First-principles data

BaCuSi2P3 (P21/m, no. 11) by HSE06 + spin-orbit coupling -> thermoelectric power of the undoped crystal at 600 K with density-of-states scattering -521 μV K⁻¹, thermoelectric power of the undoped crystal at 900 K with density-of-states scattering -405 μV K⁻¹
Ag2PdO2 (C2/m, no. 12) by r2SCAN shifted to the HSE06 gap -> theoretical absorption onset energy minus bandgap 0.37 eV, E_onset (direct absorption, α = 10/μm) 2.20 eV, optical absorption coefficient for vertical transitions at a wavelength of 589 nm 6.9 per μm, ideal PCE at 0.5 μm absorber thickness (direct transitions only) 18.6 %
Cs3Mo2O8H (C2/m, no. 12) by r2SCAN -> density of states effective mass for electrons 4.3 m_0, effective conduction band density of states (300 K) 2.3e+20 per cm³, CB1–CB2 separation 0.27 eV, effective mass of holes 11 m_0, density of states effective mass of holes 11 m_0, N_V (300 K) 9.2e+20 per cm³
Y2MgIr2 (C2/c, no. 15) by r2SCAN -> ρλ product along the least favorable axis 41.7 ×10⁻¹⁶ Ω m²